DFT results

Sr2Sb2O2Se3 (space group C2/m) / r2SCAN meta-GGA / mean atoms-in-molecules (AIM) basin volume for Sr: 18.4 Å^3 / mean atoms-in-molecules (AIM) basin volume for Sb: 22.9 Å^3 / mean atoms-in-molecules (AIM) basin volume for O: 15.3 Å^3 / mean atoms-in-molecules (AIM) basin volume for Se: 34.1 Å^3
C12H16Cl2O3S (space group No. 2) / HSE06 hybrid DFT / theoretical bandgap: 5.04 eV